Simulation summary

formula	symmetry	functional	permittivity at 633 nm (ε1)	permittivity at 633 nm (ε2)
Ba2PdCu	P21/m	r2SCAN	-1.1	12